Computed values

Y11Sb5O28 (Pm) by r2SCAN => crystallographic density Dx 5.76 g/cc, E_compound − E_competing phases 17 meV atom⁻¹, cohesion energy 6.21 eV atom⁻¹
manganese(II) oxide (Pbca) by r²SCAN+U => crystallographic density Dx 4.23 g/cc, E_compound − E_competing phases 38 meV atom⁻¹ [measured: MnO (manganosite, Fm-3m): density = 5.364 g/cm³ (printed as specific gravity)]
Zr36Cd18N19 (P3m1) by r2SCAN => crystallographic density Dx 7.30 g/cc, E_compound − E_competing phases 39 meV atom⁻¹, cohesion energy 5.39 eV atom⁻¹, total DOS at the Fermi energy 0.39 per eV per atom
Pd3TeS3Se2 (Cm) by r²SCAN+D3(BJ) => crystallographic density Dx 6.796 g/cc, mean distance to the closest neighbouring atom 2.474 angstrom, lattice constant a 11.56 angstrom, unit-cell parameter b 3.710 angstrom, c-axis lattice parameter 7.995 angstrom, β angle of the conventional unit cell 92.93 °
Cu4Si (Imma) by r2SCAN => crystallographic density Dx 8.01 g/cc [measured: Cu4Si (phase not stated): density = 7.53 g/cm³]
glassy Fe-B-Co (32 at.% B and 16 at.% Co, balance Fe) by r2SCAN (remark: a learned potential made the glass) => dens. 7.304 g/cc, mean coordination 11.875, average distance between bonded atoms 2.379 angstrom, energy of formation from the elements -0.034 eV atom⁻¹
W3Sn2 (P4/mmm) by r2SCAN => crystallographic density Dx 13.41 g/cc, E_compound − E_competing phases 340 meV atom⁻¹, cohesion energy 5.74 eV atom⁻¹, total DOS at the Fermi energy 0.91 per eV per atom
BaCu(SeO3)2 (C2/c) by r²SCAN+U => crystallographic density Dx 4.54 g/cc, E_compound − E_competing phases -11 meV atom⁻¹
HfMgON glass (22.5 at.% Hf, 22.5 at.% Mg, 30.3 at.% O and 24.8 at.% N) by r²SCAN+rVV10 (remark: a learned potential made the glass) => dens. 7.024 g/cc, E 136.583 GPa, cation coordination number (mean) 5.007, average distance between bonded atoms 2.096 angstrom, energy of formation from the elements -2.410 eV atom⁻¹
CsHf12In3Bi3 (Amm2) by r²SCAN+rVV10 => crystallographic density Dx 11.17 g/cc, E_compound − E_competing phases 71 meV atom⁻¹, cohesion energy 5.27 eV atom⁻¹, total DOS at the Fermi energy 0.73 per eV per atom
Li2Tl2GeTe4 (Fmm2) by r²SCAN+rVV10 => crystallographic density Dx 6.39 g/cc, E_compound − E_competing phases 21 meV atom⁻¹, cohesion energy 2.98 eV atom⁻¹
TlAgCd2Se4 (Cm) by r2SCAN => crystallographic density Dx 6.10 g/cc, E_compound − E_competing phases 20 meV atom⁻¹, cohesion energy 2.64 eV atom⁻¹, total DOS at the Fermi energy 0.02 per eV per atom
α-lanthanum sesquisulfide by r2SCAN => crystallographic density Dx 4.90 g/cc, E_compound − E_competing phases 5 meV atom⁻¹, cohesion energy 5.86 eV atom⁻¹ [measured: density = 4.9 g/cm³ (α, pycnometry); La2S3 (phase not stated): cohesive energy = 6.04 eV per atom (heats of formation)]
2H-gallium(II) sulfide by r²SCAN+rVV10 => crystallographic density Dx 3.93 g/cc, E_compound − E_competing phases -91 meV atom⁻¹, cohesion energy 3.83 eV atom⁻¹ [measured: density = 3.86 g/cm³ (hexagonal (lamellar))]
Cs3Tb2Br9 (R-3c) by r²SCAN+rVV10 => crystallographic density Dx 4.71 g/cc, E_compound − E_competing phases -10 meV atom⁻¹
CaCo2P2 (P4/nmm) by r2SCAN => crystallographic density Dx 5.26 g/cc, E_compound − E_competing phases 96 meV atom⁻¹, cohesion energy 4.42 eV atom⁻¹, total DOS at the Fermi energy 0.49 per eV per atom
In3C (P-3m1) by r2SCAN => crystallographic density Dx 6.76 g/cc, E_compound − E_competing phases 377 meV atom⁻¹, cohesion energy 3.33 eV atom⁻¹, total DOS at the Fermi energy 0.35 per eV per atom
S-Ge-Sn glass (35 at.% Ge and 12 at.% Sn, balance S) by r²SCAN+rVV10 (remark: a learned potential made the glass) => dens. 3.814 g/cc, E 30.174 GPa, mean coordination 2.873, average distance between bonded atoms 2.407 angstrom, energy of formation from the elements -0.250 eV atom⁻¹
Ti2NbO6 (P-31m) by r2SCAN => crystallographic density Dx 4.93 g/cc, E_compound − E_competing phases 52 meV atom⁻¹, cohesion energy 6.75 eV atom⁻¹, total DOS at the Fermi energy 0.53 per eV per atom
MnSnI4 (C2/m) by r²SCAN+rVV10 => crystallographic density Dx 5.05 g/cc, E_compound − E_competing phases 17 meV atom⁻¹, cohesion energy 2.77 eV atom⁻¹
Th3SbAs3 (R3c) by r²SCAN+rVV10 => crystallographic density Dx 9.45 g/cc, E_compound − E_competing phases 22 meV atom⁻¹, cohesion energy 5.83 eV atom⁻¹
Cu2TaNbO6 (C2) by r²SCAN+U => crystallographic density Dx 5.43 g/cc, E_compound − E_competing phases 77 meV atom⁻¹
ZnCu2In2S5 (P1) by r2SCAN => crystallographic density Dx 4.625 g/cc, mean distance to the closest neighbouring atom 2.333 angstrom, lattice constant a 6.731 angstrom, unit-cell parameter b 6.732 angstrom, c-axis lattice parameter 10.33 angstrom, Zn-site bond length averaged over the 4 nearest neighbours 2.349 angstrom
Pd2SbAs2P (P2_1) by r2SCAN => crystallographic density Dx 7.55 g/cc, E_compound − E_competing phases 83 meV atom⁻¹, cohesion energy 3.61 eV atom⁻¹, total DOS at the Fermi energy 0.18 per eV per atom
Bi3TaO8 (Pc) by r²SCAN+rVV10 => crystallographic density Dx 9.26 g/cc, E_compound − E_competing phases 11 meV atom⁻¹, cohesion energy 5.01 eV atom⁻¹
Nb6SiSb (F4132) by r2SCAN => crystallographic density Dx 8.37 g/cc, E_compound − E_competing phases 37 meV atom⁻¹, cohesion energy 6.12 eV atom⁻¹, total DOS at the Fermi energy 0.81 per eV per atom
HfGe (Pnma) by r²SCAN+rVV10 => crystallographic density Dx 11.60 g/cc, E_compound − E_competing phases 0 meV atom⁻¹, cohesion energy 6.10 eV atom⁻¹, total DOS at the Fermi energy 0.16 per eV per atom
TaRhRu (P63/mmc) by r2SCAN => crystallographic density Dx 14.17 g/cc, mean distance to the closest neighbouring atom 2.591 angstrom, lattice constant a 4.399 angstrom, c-axis lattice parameter 5.385 angstrom, Ru-site bond length averaged over the 11 nearest neighbours 2.750 angstrom
Zr4CoN2 (Cmcm) by r2SCAN => crystallographic density Dx 7.14 g/cc, E_compound − E_competing phases 1 meV atom⁻¹, cohesion energy 6.54 eV atom⁻¹, total DOS at the Fermi energy 0.41 per eV per atom
Hf2PdAg (Fm-3m) by r2SCAN => crystallographic density Dx 12.70 g/cc, mean distance to the closest neighbouring atom 2.895 angstrom, lattice constant a 6.686 angstrom, Hf-site bond length averaged over the 8 nearest neighbours 2.895 angstrom
CrTiO5 (Pnma) by r2SCAN => crystallographic density Dx 3.14 g/cc, E_compound − E_competing phases 29 meV atom⁻¹, cohesion energy 5.55 eV atom⁻¹
RuSi4P4 (P1) by r2SCAN => crystallographic density Dx 3.70 g/cc, E_compound − E_competing phases -76 meV atom⁻¹, cohesion energy 4.69 eV atom⁻¹